Computed values

* zircon-type YCrO4: PBE+D3 (remark: D3 may have made this false) conventional cell volume (24 atoms) 324.2 Å³
* CdZn5Se6 (P3m1, #156): r2SCAN meta-GGA conventional cell volume (12 atoms) 284.5 Å³
* GaAl3P2As2 (R3m, #160): SevenNet-0 (machine-learned potential) conventional cell volume (hexagonal axes) 531.1 Å³, number of atoms in the cell 24, volume per atom 22.13 Å³
* Ba5CaSr2Ta4O18 (P-6, #174): r2SCAN meta-GGA conventional cell volume (30 atoms) 489.3 Å³, volume per atom 16.31 Å³
* Ba3As2 (P-3m1, #164): r2SCAN meta-GGA conventional cell volume 193.1 Å³, number of formula units Z 1
* LiNaO (P4/nmm, #129): DFT (PBE) conventional cell volume (6 atoms) 63.53 Å³
* Hg2O (P-1, #2): rev-vdW-DF2 conventional cell volume (6 atoms) 118.2 Å³
* Li3B2Cl9 (P-1): r2SCAN+rVV10 conventional cell volume (28 atoms) 600.9 Å³
* ZrTe2S6 (C2/m, #12): HSE06+D3(BJ) conventional cell volume (Z = 2) 413.7 Å³
* Hf3C (Immm, #71): r2SCAN meta-GGA conventional cell volume 146.2 Å³, number of atoms in the cell 8
* Rh3Pt5 (I-4m2, #119): PET-OMAD-S (machine-learned potential) conventional cell volume (Z = 2) 230.4 Å³
* ZrScGa4 (P6/mmm, #191): PET-OMAD-S (machine-learned potential) conventional cell volume (Z = 1) 101.9 Å³, volume per atom 16.98 Å³
* WMoSe6 (P4/mmm, #123): optB88-vdW conventional cell volume 244.2 Å³, number of atoms in the cell 8
* SnO2 (Pnma): MACE-MPA-0 (machine-learned potential) conventional cell volume 146.0 Å³, number of formula units Z 4, volume per atom 12.17 Å³
* Y2Sc2Si2N (I4/mmm): r2SCAN meta-GGA conventional cell volume 276.5 Å³, number of atoms in the cell 14
* Ta3W2 (I4/mmm, #139): r2SCAN meta-GGA conventional cell volume 170.7 Å³, number of atoms in the cell 10, volume per atom 17.07 Å³
* ilmenite NiTiO3 (R-3, #148): PBE+D3 (remark: D3 may have made this false) conventional cell volume (hexagonal axes, 30 atoms) 300.9 Å³
* Sr3AlO4F (I4/mcm, #140): r2SCAN meta-GGA conventional cell volume 508.7 Å³, number of formula units Z 4
* ZnGa2S2Se2 (P1, #1): PET-OMat-S (machine-learned potential) conventional cell volume (Z = 1) 163.6 Å³
* LuUO4 (I41/amd, #141): r2SCAN meta-GGA conventional cell volume (24 atoms) 297.1 Å³
* Zn5SeS4 (I-4m2): r2SCAN+rVV10 conventional cell volume (20 atoms) 398.6 Å³
* Sr2CaAg (P4mm, #99): r2SCAN meta-GGA conventional cell volume 156.4 Å³, number of atoms in the cell 4, volume per atom 39.09 Å³
* ScPb2NbO6 (Pmm2, #25): SevenNet-0+D3(BJ) (machine-learned potential) conventional cell volume 140.5 Å³, number of atoms in the cell 10, volume per atom 14.05 Å³
* La2ScPt4Ga3 (P-4m2, #115): r2SCAN meta-GGA conventional cell volume 200.6 Å³, number of atoms in the cell 10